Task: estimate the Boltzmann equation in r2SCAN+U result for double perovskite Ba2MnWO6 [Fm-3m].
Answer: coherence fraction κC/κL at 300 K (r2SCAN+U, BTE) 7.87 % and mean relative phonon linewidth at 300 K (BTE, r2SCAN+U) 2.23 %

Q: What does Boltzmann equation in r2SCAN+U give for Sr12Fe8O27 [P-1, triclinic]?
A: The coherence fraction κC/κL at 300 K (r2SCAN+U, BTE) is 21.83 % and the mean relative phonon linewidth at 300 K (BTE, r2SCAN+U) is 2.88 %.